* Ni2InSi2 in I4/mmm: r²SCAN volume of the unit cell (Z = 2) 146.8 Å³
* Fe3Co2Ni in P4/mmm: r²SCAN cell volume V (Z = 1) 68.46 Å³, volume per atom 11.41 Å³
* InPdTiMg in P4mm: vdW-DF conventional cell volume 77.54 Å³, number of formula units Z 1
* PtIn in Pm-3m: GGA-PBEsol volume of the conventional unit cell (2 atoms) 34.87 Å³
* ZrPb3O5 in I4/mcm: GGA-PBEsol unit-cell volume (Z = 4) 576.4 Å³
* CdRuSrH6 in F-43m: r²SCAN cell volume V 374.4 Å³, number of atoms in the cell 36, volume per atom 10.40 Å³
* KAlF4 (potassium aluminum tetrafluoride) in I-4m2: PET-MAD-S 1.6+D3(BJ) (machine-learned potential) unit cell volume (12 atoms) 179.5 Å³
* La4Zn8InGa3 in Fmm2: r²SCAN unit cell volume (64 atoms) 1337 Å³
* TiCa3CAs2 in P-6m2: SevenNet-l3i5 (machine-learned potential) (remark: doubtful: it relaxed to a cell whose proportions differ from the given one's by over 8%) volume of the unit cell 159.7 Å³, number of formula units Z 1
* Ga2NP in R3m: MACE-MPA-0 (machine-learned potential) volume of the unit cell (hexagonal axes, 12 atoms) 194.5 Å³
* Pb2Hg in I4/mcm: GGA-PBE volume of the unit cell 359.4 Å³, number of formula units Z 4, volume per atom 29.95 Å³
* NaNbO3 (sodium niobium oxide) in P4mm: vdW-DF-cx cell volume V (5 atoms) 62.42 Å³